1. tetragonal Na2SrUTe4 (I-4m2): r²SCAN+rVV10 electron density of states mass 6.0 m_e, effective density of conduction states at 300 K 3.7e+20 per cm³, distance to the next conduction band of its spin 0.36 eV, hole mass 4.2 m_e, hole density of states mass 3.4 m_e, effective density of valence states at 300 K 1.6e+20 per cm³
2. Cs2CeFe2O6 (R-3m): r²SCAN+U electron density of states mass 10 m_e, effective density of conduction states at 300 K 7.9e+20 per cm³, distance to the next conduction band of its spin 0.01 eV, hole mass 9.8 m_e, hole density of states mass 13 m_e, effective density of valence states at 300 K 1.2e+21 per cm³
3. monoclinic SrAg2GeF8 (P2/m): r²SCAN electron density of states mass 0.55 m_e, effective density of conduction states at 300 K 1e+19 per cm³, distance to the next conduction band 2.94 eV, hole mass 13 m_e, hole density of states mass 13 m_e, effective density of valence states at 300 K 1.2e+21 per cm³
4. triclinic C18H15Cl2NO3 (P-1): r²SCAN+rVV10 electron density of states mass 4.0 m_e, effective density of conduction states at 300 K 2e+20 per cm³, distance to the next conduction band 0.23 eV, hole mass 3.9 m_e, hole density of states mass 5.5 m_e, effective density of valence states at 300 K 3.3e+20 per cm³